Simulation summary

DFT (r2SCAN) predicts that CuTbSi (P63/mmc) has a shear modulus G of 61.0 GPa, an E of 152 GPa, a ν of 0.25, a crystallographic density D_x of 7.43 g/cm^3, a bulk modulus −V(∂P/∂V) of 97.8 GPa and a universal elastic anisotropy (A_U) of 0.73.
hybrid DFT (HSE06) gives the point defect Ga_Sn in SnPtCa (P31m) (1 in every 9 substituted) an electronic density of states near the Fermi level (within about 0.4 eV) of 0.356 states/eV per atom.
HISS gives IrPt2Cu (Pmmm) an electronic density of states near the Fermi level (within about 0.2 eV) of 0.598 states/eV per atom and an average Fermi velocity of 4.131 10⁵ m/s.
r2SCAN+rVV10 gives TaBS (P-3m1) a spectral reflectance R(λ) at 450 nm of 41 %, a spectral reflectance R(λ) at 550 nm of 42 %, a spectral reflectance R(λ) at 633 nm of 40 % and a spectral reflectance R(λ) at 650 nm of 41 %.
r2SCAN+rVV10 predicts that SbAsTe3 (C2/m) has a formation energy with respect to competing phases of -2 meV per atom.
DFT (r2SCAN) predicts that AgPd2Ca3 (Cmmm) has an elastic constant C44 of 25.3 GPa, an elastic constant C55 of 25.2 GPa and an elastic constant C66 of 21.5 GPa.
r2SCAN+rVV10 predicts that the 121Sb Mössbauer spectrum of SrAuSb (P-6m2) has a δ_IS (Sb, rel. to InSb) of 1.41 mm/s, an eQV_zz(Sb) of 9.93 mm/s, a principal EFG component V_zz at the Sb site of -22.6 ×10²¹ V/m² and a quadrupole asymmetry parameter for antimony of 0.00.
r2SCAN+rVV10 gives AuKTe (P63/mmc) a first-neighbor distance r(Au–Te) of 2.71 Å and a first-neighbor distance r(K–Au) of 3.61 Å.